* I4/mmm TaNi2(110) on F-43m CuBr(110): r2SCAN+rVV10 with HSE06 band edges (remark: this method failed a lab check: a barrier's change between two metals on one substrate) Schottky barrier to the conduction band 1.34 eV, Schottky barrier to the valence band 0.85 eV
* RbH(100) with a ZrB2(10-11) overlayer: r2SCAN+rVV10 with HSE06 band edges (remark: this method failed a lab check: a barrier's change between two metals on one substrate) Schottky barrier to the conduction band 0.667 eV, Schottky barrier to the valence band 3.23 eV
* amorphous Hf0.6P0.4O2.2 on GaN: r2SCAN with hybrid band edges (remark: a learned potential made the glass; this method failed a lab check: barrier for electrons) conduction-band offset ΔEc (Hf0.6P0.4O2.2 relative to GaN) 2.877 eV
* ScSe/Ge(110) Schottky contact: r2SCAN with HSE06 band edges (remark: this method failed its lab check) Schottky barrier to the conduction band 0.67 eV, Schottky barrier to the valence band -0.01 eV